DFT results

formula, symmetry, theory, "E_inv (r2SCAN, negative for inverted bands) [eV]"
HfFe4P12, "Im-3, no. 204", r²SCAN with spin-orbit coupling, 0.08